{"compound": "TiVW4N6", "space_group": "Pm", "system": "O substituting for N (site 4 of 6), 1 in 12", "method": "r2SCAN", "unit cell dimension a [Å]": 5.678, "b [Å]": 2.819, "c lattice constant [Å]": 7.512, "mean distance between the dopant and its 6 nearest neighbours [Å]": 2.202, "volumetric strain based on volume per atom [%]": 0.416}
{"compound": "NdHfSi4C2N5", "space_group": "Cc", "method": "r2SCAN", "bulk modulus K [GPa]": 199}
{"compound": "Zr2PdAl3", "space_group": "R-3m", "method": "r2SCAN", "unsigned quadrupole coupling constant (QCC) of Pd [MHz]": 58.2, "highest Pd NQR frequency [MHz]": 17.5, "aluminum electric field gradient (Vzz) [×10²¹ V/m²]": -1.09, "EFG asymmetry parameter η at the Al site": 0.89, "unsigned quadrupole coupling constant (QCC) of Al [MHz]": 3.86, "highest Al NQR frequency [MHz]": 1.04}
{"compound": "manganese hafnium telluride (Mn2HfTe4)", "space_group": "No. 12", "method": "r2SCAN+rVV10", "Mn phonon band center [1/cm]": 129, "Hf phonon band center [1/cm]": 97, "Te phonon band center [1/cm]": 105}
{"compound": "B1 BaSe(210) surface", "system": "BaSe-terminated, with BaSe beneath", "method": "r2SCAN+rVV10", "surface energy σ [J m-2]": 0.6}
{"compound": "Rb2NaInCl6", "space_group": "P21/c", "method": "r2SCAN+rVV10", "VBM-referenced center of mass of the occupied Cl 3p partial DOS [eV]": -0.98}
{"compound": "gadolinium magnesium oxide (Gd2MgO4)", "space_group": "No. 11", "method": "r2SCAN", "remark": "the magnetic order is undecided", "maximum atomic magnetic moment μ_max [μB]": 6.87, "volume magnetization μ0M [T]": 0.00, "energy of the lowest non-ferromagnetic order relative to the ferromagnetic state [meV per magnetic atom]": -3}
{"compound": "Ca2ScIn2GaO8", "space_group": "No. 26", "system": "wavelength: 193, thickness: 2000, diameter: 80, bias: 5, gap: HSE06, bands: semilocal", "method": "HSE06, with r2SCAN's spin-orbit correction", "computed absorber energy bandgap (Eg) in the photodiode [eV]": 4.29}